Computed values

Formula	Symmetry	Theory	Formation energy [eV per atom]
ordered Cs0.25K0.25Rb0.5MgBi	No. 107	GGA-PBEsol	-0.50
NaAcAu2P2	No. 164	r²SCAN	-0.85
thallium bismuth selenide	No. 166	r²SCAN+rVV10	-0.51
CsBaFe2Br8	No. 1	r²SCAN+U+rVV10	-1.38
Sc2HBr3	No. 12	r²SCAN+rVV10	-1.50
PbPtBr6	No. 15	r²SCAN+rVV10	-0.62
NaGaMo2O8	No. 15	r²SCAN	-2.14
RbGdMnTe3	No. 63	r²SCAN+rVV10	-1.29
K3AlGe2Ta4O17	No. 12	r²SCAN	-2.73
K2TlBiI6	R3	r²SCAN+rVV10	-1.00
Cu4SiPS4	I-4	r²SCAN	-0.35
Mg2ZrAu	No. 12	r²SCAN	-0.33